Computed values

Calculations on hexagonal Mg2Mo3O8 [P63mc] with r²SCAN yield a NLO coefficient d_powder of 6.95 pm/V, a largest nonlinear optical coefficient d with fundamental and second harmonic polarised in the same direction of 8.26 pm/V and a nonlinear optical Miller delta δM of 0.074 pm/V.
Calculations on tetragonal CaCu2SiS4 [I-42m] with r²SCAN yield a NLO coefficient d_powder of 4.43 pm/V, a largest nonlinear optical coefficient d with fundamental and second harmonic polarised in the same direction of 6.05 pm/V and a nonlinear optical Miller delta δM of 0.033 pm/V.
Calculations on monoclinic selenium disulphide (SeS2) [C2] with r²SCAN yield a NLO coefficient d_powder of 10.5 pm/V, a largest nonlinear optical coefficient d with fundamental and second harmonic polarised in the same direction of 17.9 pm/V and a nonlinear optical Miller delta δM of 0.087 pm/V.
With r²SCAN, we obtain for monoclinic AgB4O6F [C2] a NLO coefficient d_powder of 0.90 pm/V, a largest nonlinear optical coefficient d with fundamental and second harmonic polarised in the same direction of 1.34 pm/V and a nonlinear optical Miller delta δM of 0.263 pm/V.
With r²SCAN, we obtain for tetragonal Cu2GaBS4 [I-4] a NLO coefficient d_powder of 20.6 pm/V, a largest nonlinear optical coefficient d with fundamental and second harmonic polarised in the same direction of 28.1 pm/V and a nonlinear optical Miller delta δM of 0.074 pm/V.
With r²SCAN, we obtain for LaNb3O9 [C2] a NLO coefficient d_powder of 9.57 pm/V, a largest nonlinear optical coefficient d with fundamental and second harmonic polarised in the same direction of 15.2 pm/V and a nonlinear optical Miller delta δM of 0.124 pm/V.
Calculations on tolovkite (IrSbS) [P213] with r²SCAN yield a NLO coefficient d_powder of 13.4 pm/V, a largest nonlinear optical coefficient d with fundamental and second harmonic polarised in the same direction of 18.4 pm/V, a refractive index of 3.813 and a nonlinear optical Miller delta δM of 0.005 pm/V.
Calculations on monoclinic Ag5ScF8 [C2] with r²SCAN yield a NLO coefficient d_powder of 3.42 pm/V, a largest nonlinear optical coefficient d with fundamental and second harmonic polarised in the same direction of 5.61 pm/V and a nonlinear optical Miller delta δM of 0.329 pm/V.